First-principles data

crystal & symmetry & method & result \\
\hline
ordered GaP$_{0.5}$As$_{0.5}$ & P3m1 & PBEsol & volume of the unit cell (12 atoms) 256.0 Å³; volume per atom 21.34 Å³ \\
Ce5Ir13 & R-3m & PBE & volume of the unit cell (hexagonal axes) 983.3 Å³; number of formula units Z 3 \\